Simulation summary

| Crystal | Symmetry | Theory | Result |
|---|---|---|---|
| La₂MgCo₂ | Immm | r²SCAN | number of 5d electrons per lanthanum atom in filled states 2.6; band center ε_5d − EF of occupied La states -1.76 eV; number of 4f electrons per lanthanum atom in filled states 0.2; band center ε_4f − EF of occupied La states -1.22 eV; number of 3d electrons per cobalt atom in filled states 7.9; band center ε_3d − EF of occupied Co states -1.83 eV |
| BaYZn₂Ge₂ | P6₃/mmc | r²SCAN | number of 5p electrons per barium atom in filled states 6.0; band center ε_5p − EF of occupied Ba states -13.94 eV; number of 4d electrons per yttrium atom in filled states 2.2; band center ε_4d − EF of occupied Y states -2.59 eV; number of 3d electrons per zinc atom in filled states 9.9; band center ε_3d − EF of occupied Zn states -7.75 eV |
| CaBiNiO(PO₄)₂ | Pnma | r2SCAN+U | number of 6s electrons per bismuth atom in filled states 1.5; band center ε_6s − EF of occupied Bi states -8.55 eV; number of 6p electrons per bismuth atom in filled states 1.2; band center ε_6p − EF of occupied Bi states -5.16 eV; number of 3d electrons per nickel atom in filled states 8.2; band center ε_3d − EF of occupied Ni states -2.97 eV |
| Ca₂PtZn₄Ga₃ | P4̄m2 | r²SCAN | number of 4p electrons per gallium atom in filled states 3.3; band center ε_4p − EF of occupied Ga states -2.63 eV |
| Ta₂MoCo₉ | P4/mmm | r²SCAN | number of 5d electrons per tantalum atom in filled states 4.1; band center ε_5d − EF of occupied Ta states -3.36 eV; number of 4d electrons per molybdenum atom in filled states 5.3; band center ε_4d − EF of occupied Mo states -3.65 eV; number of 3d electrons per cobalt atom in filled states 7.9; band center ε_3d − EF of occupied Co states -2.00 eV |
| MnFeZn | I4mm | r²SCAN | number of 3d electrons per manganese atom in filled states 5.8; band center ε_3d − EF of occupied Mn states -2.60 eV; number of 3d electrons per iron atom in filled states 6.8; band center ε_3d − EF of occupied Fe states -2.64 eV; number of 3d electrons per zinc atom in filled states 10; band center ε_3d − EF of occupied Zn states -7.59 eV |
| SrMgRh | P4/nmm | r²SCAN | number of 4d electrons per rhodium atom in filled states 9.1; band center ε_4d − EF of occupied Rh states -1.54 eV |
| BaSrCuGe₂Si | Fmmm | r²SCAN | number of 5p electrons per barium atom in filled states 6.0; band center ε_5p − EF of occupied Ba states -13.60 eV; number of 3d electrons per copper atom in filled states 9.8; band center ε_3d − EF of occupied Cu states -3.21 eV; number of 4s electrons per germanium atom in filled states 1.5; band center ε_4s − EF of occupied Ge states -8.73 eV |
| Rb₄U₃PuTe₈ | R3̄m | r2SCAN+rVV10 | number of 5f electrons per plutonium atom in filled states 5.5; band center ε_5f − EF of occupied Pu states -1.18 eV; number of 5s electrons per tellurium atom in filled states 1.7; band center ε_5s − EF of occupied Te states -11.15 eV; number of 5p electrons per tellurium atom in filled states 4.7; band center ε_5p − EF of occupied Te states -2.81 eV |
| ordered Ti₂In₀.₅Ga₂.₅ | P4/m | r²SCAN | number of 4s electrons per gallium atom in filled states 1.1; band center ε_4s − EF of occupied Ga states -6.63 eV; number of 4p electrons per gallium atom in filled states 2.3; band center ε_4p − EF of occupied Ga states -3.49 eV |
| Sc5Hf3 | Pmm2 | r²SCAN | number of 3d electrons per scandium atom in filled states 1.8; band center ε_3d − EF of occupied Sc states -0.94 eV; number of 5d electrons per hafnium atom in filled states 3.1; band center ε_5d − EF of occupied Hf states -1.34 eV |
| La₄ZnSe₂S | P2/m | r2SCAN+rVV10 | number of 5d electrons per lanthanum atom in filled states 2.2; band center ε_5d − EF of occupied La states -2.39 eV; number of 4f electrons per lanthanum atom in filled states 0.2; band center ε_4f − EF of occupied La states -2.26 eV; number of 3d electrons per zinc atom in filled states 9.9; band center ε_3d − EF of occupied Zn states -7.17 eV |
| BiInV2O8 | P-3m1 | r²SCAN | number of 6s electrons per bismuth atom in filled states 1.8; normalized first moment of the occupied Bi 6s projected density of states about the VBM -8.19 eV; number of 6p electrons per bismuth atom in filled states 1.1; normalized first moment of the occupied Bi 6p projected density of states about the VBM -3.70 eV; number of 5s electrons per indium atom in filled states 0.5; normalized first moment of the occupied In 5s projected density of states about the VBM -5.50 eV |
| C₈H₇BrN₄ | Pca2₁ | r2SCAN+rVV10 | number of 4p electrons per bromine atom in filled states 5.0; normalized first moment of the occupied Br 4p projected density of states about the VBM -2.08 eV |
| LiPbSmCl₆ | P3̄1c | r2SCAN+rVV10 | number of 6s electrons per lead atom in filled states 2.0; normalized first moment of the occupied Pb 6s projected density of states about the VBM -5.83 eV; number of 6p electrons per lead atom in filled states 1.2; number of 5d electrons per samarium atom in filled states 1.6; number of 3p electrons per chlorine atom in filled states 5.5; normalized first moment of the occupied Cl 3p projected density of states about the VBM -1.78 eV |
| Sc6Zn23Ge | Fm-3m | r²SCAN | number of 4p electrons per germanium atom in filled states 3.5; band center ε_4p − EF of occupied Ge states -2.28 eV |
| Rb₃HgMn₂Cl₉ | P3̄m1 | r2SCAN+U+rVV10 | number of 4p electrons per rubidium atom in filled states 6.0; normalized first moment of the occupied Rb 4p projected density of states about the VBM -9.34 eV; number of 5d electrons per mercury atom in filled states 10; normalized first moment of the occupied Hg 5d projected density of states about the VBM -5.71 eV; number of 3d electrons per manganese atom in filled states 5.2; normalized first moment of the occupied Mn 3d projected density of states about the VBM -2.77 eV |
| K3SbS4 | I-43m | r2SCAN+rVV10 | number of 3p electrons per potassium atom in filled states 6.0; normalized first moment of the occupied K 3p projected density of states about the VBM -12.60 eV; number of 5s electrons per antimony atom in filled states 1.3; normalized first moment of the occupied Sb 5s projected density of states about the VBM -9.95 eV; number of 5p electrons per antimony atom in filled states 2.5; number of 3p electrons per sulfur atom in filled states 4.9 |
| Sr₃Ni₂In₃ | C2/m | r²SCAN | number of 3d electrons per nickel atom in filled states 9.0; band center ε_3d − EF of occupied Ni states -1.57 eV; number of 5s electrons per indium atom in filled states 1.6; band center ε_5s − EF of occupied In states -5.39 eV; number of 5p electrons per indium atom in filled states 2.7; band center ε_5p − EF of occupied In states -1.68 eV |
| MoCoIr₂ | Ama2 | r²SCAN | number of 4d electrons per molybdenum atom in filled states 5.2; band center ε_4d − EF of occupied Mo states -3.57 eV; number of 3d electrons per cobalt atom in filled states 7.7; band center ε_3d − EF of occupied Co states -2.52 eV; number of 5d electrons per iridium atom in filled states 7.9; band center ε_5d − EF of occupied Ir states -4.00 eV |
| La₂NiGa₄Sn₂ | I4/mmm | r²SCAN | number of 4s electrons per gallium atom in filled states 1.2; band center ε_4s − EF of occupied Ga states -6.05 eV; number of 4p electrons per gallium atom in filled states 1.9; band center ε_4p − EF of occupied Ga states -3.08 eV; number of 5s electrons per tin atom in filled states 1.3; band center ε_5s − EF of occupied Sn states -7.58 eV |
| AgNb₄O₉(AsO₄) | Cmcm | r²SCAN | number of 4p electrons per arsenic atom in filled states 1.2; normalized first moment of the occupied As 4p projected density of states about the VBM -5.69 eV; number of 2p electrons per oxygen atom in filled states 4.8; normalized first moment of the occupied O 2p projected density of states about the VBM -2.77 eV |
| CaLaAgGa | F4̄3m | r²SCAN | number of 4s electrons per gallium atom in filled states 1.4; band center ε_4s − EF of occupied Ga states -5.78 eV; number of 4p electrons per gallium atom in filled states 2.7; band center ε_4p − EF of occupied Ga states -1.15 eV |
| K2CaCuBr5 | Cmc21 | r2SCAN+rVV10 | number of 3p electrons per potassium atom in filled states 6.0; normalized first moment of the occupied K 3p projected density of states about the VBM -13.65 eV; number of 3d electrons per copper atom in filled states 9.9; normalized first moment of the occupied Cu 3d projected density of states about the VBM -0.78 eV; number of 4p electrons per bromine atom in filled states 5.7; normalized first moment of the occupied Br 4p projected density of states about the VBM -3.30 eV |
| Y₂Rh₃PtGa₄ | P4̄m2 | r²SCAN | number of 4d electrons per yttrium atom in filled states 1.8; band center ε_4d − EF of occupied Y states -2.75 eV; number of 4d electrons per rhodium atom in filled states 8.4; band center ε_4d − EF of occupied Rh states -2.64 eV; number of 5d electrons per platinum atom in filled states 8.9; band center ε_5d − EF of occupied Pt states -3.90 eV |
| Gd₂Ir₂Cu | Immm | r²SCAN | number of 3d electrons per copper atom in filled states 9.7; band center ε_3d − EF of occupied Cu states -2.87 eV |
| CoMnSeO₆ | C2/c | r2SCAN+U | number of 3d electrons per cobalt atom in filled states 7.1; normalized first moment of the occupied Co 3d projected density of states about the VBM -2.51 eV; number of 3d electrons per manganese atom in filled states 4.9; normalized first moment of the occupied Mn 3d projected density of states about the VBM -3.87 eV; number of 4p electrons per selenium atom in filled states 1.4; normalized first moment of the occupied Se 4p projected density of states about the VBM -7.28 eV |
| SrLaN₄ | C2 | r²SCAN | number of 5d electrons per lanthanum atom in filled states 1.8; band center ε_5d − EF of occupied La states -3.72 eV; number of 4f electrons per lanthanum atom in filled states 0.3; band center ε_4f − EF of occupied La states -2.09 eV; number of 2p electrons per nitrogen atom in filled states 3.6; band center ε_2p − EF of occupied N states -5.75 eV |
| Tl3La3ZrS8 | R-3m | r2SCAN+rVV10 | number of 4d electrons per zirconium atom in filled states 2.5; number of 3p electrons per sulfur atom in filled states 4.7; normalized first moment of the occupied S 3p projected density of states about the VBM -2.18 eV |
| NaLa(SeO₄)₂ | P1̄ | r²SCAN | number of 2p electrons per oxygen atom in filled states 4.8; normalized first moment of the occupied O 2p projected density of states about the VBM -2.06 eV |
| La₂RhPtP₂ | P6̄m2 | r²SCAN | number of 5d electrons per platinum atom in filled states 8.9; band center ε_5d − EF of occupied Pt states -3.70 eV; number of 3p electrons per phosphorus atom in filled states 3.7; band center ε_3p − EF of occupied P states -3.49 eV |
| Cu₂AuSnSe₄ | I4̄2m | r²SCAN | number of 3d electrons per copper atom in filled states 9.7; band center ε_3d − EF of occupied Cu states -2.16 eV; number of 5d electrons per gold atom in filled states 9.6; band center ε_5d − EF of occupied Au states -3.55 eV; number of 5s electrons per tin atom in filled states 1.4; band center ε_5s − EF of occupied Sn states -8.07 eV |